Simulation summary

When C$_6$Ti$_5$V (No. 12) (+1.5% equibiaxial strain in (100)) is calculated with PBEsol+DMFT, the Sommerfeld coefficient γ is 8.34 mJ/(mol K²). When AuPdTi (No. 107) is calculated with PBEsol+DMFT, the Sommerfeld coefficient γ is 4.143 mJ/(mol K²). We ran PBEsol+DMFT on NiScSn (No. 189) and found that its Sommerfeld coefficient γ is 2.946 mJ/(mol K²). When Br$_3$Cl$_3$Ti$_2$ (No. 38) is calculated with PBEsol+DMFT, the Sommerfeld coefficient γ is 33.520 mJ/(mol K²). We ran PBEsol+DMFT on Cu$_3$Nb (No. 225) and found that its Sommerfeld coefficient γ is 3.736 mJ/(mol K²). When Ru$_3$Te$_4$ (No. 166) is calculated with PBEsol+DMFT, the Sommerfeld coefficient γ is 14.455 mJ/(mol K²). When the (100) surface plane of AsTiV (No. 129) (8.9 Å thick film) is calculated with PBEsol+DMFT, the Sommerfeld coefficient γ is 7.956 mJ/(mol K²). We ran PBEsol+DMFT on CuV$_3$ (No. 65) (under an applied pressure of 5 GPa) and found that its Sommerfeld coefficient γ is 10.724 mJ/(mol K²). When Mn$_2$P$_2$Ta (No. 139) is calculated with PBEsol+DMFT, the Sommerfeld coefficient γ is 13.985 mJ/(mol K²). When AgAu$_2$Ba$_4$CuO$_8$ (No. 139) is calculated with PBEsol+DMFT, the Sommerfeld coefficient γ is 36.50 mJ/(mol K²). We ran PBEsol+DMFT on Co$_5$Mo (No. 65) (-3% equibiaxial strain in (100)) and found that its Sommerfeld coefficient γ is 43.662 mJ/(mol K²). We ran PBEsol+DMFT on Ge$_6$Mo$_2$W (No. 69) and found that its Sommerfeld coefficient γ is 4.293 mJ/(mol K²). We ran PBEsol+DMFT on CrRu$_5$ (No. 65) and found that its Sommerfeld coefficient γ is 22.416 mJ/(mol K²). We ran PBEsol+DMFT on GeInN$_2$Nb$_4$ (No. 187) and found that its Sommerfeld coefficient γ is 9.944 mJ/(mol K²). We ran PBEsol+DMFT on the (100) surface plane of Ni$_6$S$_2$Si (No. 107) (3.5 Å thick film) and found that its Sommerfeld coefficient γ is 42.318 mJ/(mol K²). We ran PBEsol+DMFT on YMoC2 (P63/mmc) and found that its Sommerfeld coefficient γ is 3.868 mJ/(mol K²). When N$_3$TaVZr (No. 143) is calculated with PBEsol+DMFT, the Sommerfeld coefficient γ is 4.356 mJ/(mol K²). We ran PBEsol+DMFT on Ti4AlGeC2 (P-6m2) and found that its Sommerfeld coefficient γ is 7.584 mJ/(mol K²). When Bi$_2$Mn (No. 58) (constrained to the MnSb$_2$ lattice) is calculated with PBEsol+DMFT, the Sommerfeld coefficient γ is 57.12 mJ/(mol K²). When Ga$_3$TiV$_2$ (No. 65) (under uniaxial strain of -2.4% in the [010] direction) is calculated with PBEsol+DMFT, the Sommerfeld coefficient γ is 9.192 mJ/(mol K²). We ran PBEsol+DMFT on Nb$_2$Pd$_3$PtTi$_6$ (No. 107) and found that its Sommerfeld coefficient γ is 44.54 mJ/(mol K²). We ran PBEsol+DMFT on NbS$_8$Ta$_3$ (No. 166) and found that its Sommerfeld coefficient γ is 13.22 mJ/(mol K²). We ran PBEsol+DMFT on layered perovskite Sr2RuO4 (I4/mmm) (at 15 GPa) and found that its Sommerfeld coefficient γ is 14.119 mJ/(mol K²). In the lab, Sr2RuO4 (K2NiF4-type, I4/mmm) at ambient pressure shows a Sommerfeld coefficient of 38.99 mJ/(mol K²) (specific heat). We ran PBEsol+DMFT on the (001) surface plane of CoIr (No. 141) (7.4 Å thick film) and found that its Sommerfeld coefficient γ is 16.662 mJ/(mol K²). When AlTi$_2$ (No. 194) is calculated with PBEsol+DMFT, the Sommerfeld coefficient γ is 9.759 mJ/(mol K²). When Al$_2$Fe$_3$Ga (No. 164) is calculated with PBEsol+DMFT, the Sommerfeld coefficient γ is 35.460 mJ/(mol K²). When HfZrCo2Pt2Zn2 (P-4m2) is calculated with PBEsol+DMFT, the Sommerfeld coefficient γ is 38.912 mJ/(mol K²). When PdRhYZn (No. 216) is calculated with PBEsol+DMFT, the Sommerfeld coefficient γ is 6.300 mJ/(mol K²). We ran PBEsol+DMFT on the (010) surface plane of Ge$_2$Ru$_2$Sr (No. 70) (7.8 Å thick film) and found that its Sommerfeld coefficient γ is 7.770 mJ/(mol K²). We ran PBEsol+DMFT on the (0001) surface of Sc3Rh2 (P-3m1) (5.5 Å film) and found that its Sommerfeld coefficient γ is 9.160 mJ/(mol K²). When LaNiGa3 (I4mm) (+0.75% uniaxial strain along [001]) is calculated with PBEsol+DMFT, the Sommerfeld coefficient γ is 5.750 mJ/(mol K²). We ran PBEsol+DMFT on CaFe$_2$Ge$_4$Ir$_2$Sr (No. 21) and found that its Sommerfeld coefficient γ is 48.70 mJ/(mol K²).